Calculations on NiRuIn2 (P4/mmm) with r2SCAN meta-GGA yield a mean Bader charge on nickel atoms of -0.31 e, a mean Bader charge on ruthenium atoms of -0.68 e and a mean Bader charge on indium atoms of 0.50 e.